orthorhombic AlTa3 (Cmcm, No. 63) was studied in rSCAN, where its cell volume V equals 277.5 Å³ and its number of formula units Z equals 4.
Within PBE+D3(BJ), hexagonal ReMoTe4 (P-6m2, No. 187) is found to have a conventional cell volume (Z = 1) of 145.3 Å³.